Calculated properties

When TlPSe2S in Immm is calculated with r2SCAN+rVV10, the electrons per atom (filled shells, S 3p) is 4.3 and the band centre from the valence band top (filled shells, S 3p) is -3.74 eV.
When Cs6Si2OS6 in P21/c is calculated with r2SCAN+rVV10, the electrons per atom (filled shells, Cs 5p) is 6.0, the band centre from the valence band top (filled shells, Cs 5p) is -7.78 eV, the electrons per atom (filled shells, Si 3p) is 1.9, the band centre from the valence band top (filled shells, Si 3p) is -6.07 eV, the electrons per atom (filled shells, O 2p) is 5.1 and the band centre from the valence band top (filled shells, O 2p) is -4.35 eV.
We ran DFT-r2SCAN on CoGa in P21, no. 4 and found that its electrons per atom (filled shells, Co 3d) is 7.9, its band centre from the Fermi level (filled shells, Co 3d) is -1.92 eV, its electrons per atom (filled shells, Ga 4s) is 1.1, its band centre from the Fermi level (filled shells, Ga 4s) is -6.99 eV, its electrons per atom (filled shells, Ga 4p) is 2.3 and its band centre from the Fermi level (filled shells, Ga 4p) is -4.13 eV.
We ran DFT-r2SCAN on RbK3(TeO3)2 in P-3, no. 147 and found that its electrons per atom (filled shells, Te 5p) is 2.1, its band centre from the valence band top (filled shells, Te 5p) is -3.52 eV, its electrons per atom (filled shells, O 2p) is 5.1 and its band centre from the valence band top (filled shells, O 2p) is -1.60 eV.
We ran DFT-r2SCAN on Y2Ga9Sn in P4/mmm, no. 123 and found that its electrons per atom (filled shells, Y 4d) is 2.4, its band centre from the Fermi level (filled shells, Y 4d) is -2.73 eV, its electrons per atom (filled shells, Ga 4s) is 1.2, its band centre from the Fermi level (filled shells, Ga 4s) is -5.70 eV, its electrons per atom (filled shells, Ga 4p) is 1.9 and its band centre from the Fermi level (filled shells, Ga 4p) is -3.55 eV.
We ran r2SCAN+rVV10 on C7H9FO2 in C2/c and found that its electrons per atom (filled shells, C 2p) is 2.7, its band centre from the valence band top (filled shells, C 2p) is -4.96 eV, its electrons per atom (filled shells, H 1s) is 0.7, its band centre from the valence band top (filled shells, H 1s) is -5.30 eV, its electrons per atom (filled shells, O 2p) is 4.4 and its band centre from the valence band top (filled shells, O 2p) is -3.69 eV.
We ran DFT-r2SCAN on Ta2Ni3Se8 in Pbam and found that its electrons per atom (filled shells, Ni 3d) is 8.7, its band centre from the valence band top (filled shells, Ni 3d) is -1.80 eV, its electrons per atom (filled shells, Ta 5d) is 3.8, its electrons per atom (filled shells, Se 4p) is 4.4 and its band centre from the valence band top (filled shells, Se 4p) is -3.11 eV.
We ran DFT-r2SCAN on hillite (Ca2Zn(PO4)2·2H2O) and found that its electrons per atom (filled shells, Zn 3d) is 10, its band centre from the valence band top (filled shells, Zn 3d) is -3.87 eV, its electrons per atom (filled shells, H 1s) is 0.4, its band centre from the valence band top (filled shells, H 1s) is -7.73 eV, its electrons per atom (filled shells, P 3p) is 1.0 and its band centre from the valence band top (filled shells, P 3p) is -4.77 eV.